First-principles data

With mBEEF, we obtain for AgIn<sub>2</sub>AsTe<sub>2</sub> in I-4m2 a unit cell volume of 385.0 Å³ and a number of formula units Z of 2.

With r²SCAN, we obtain for CaFe2O4-type NaRh<sub>2</sub>O<sub>4</sub> a volume of the conventional unit cell (28 atoms) of 293.2 Å³.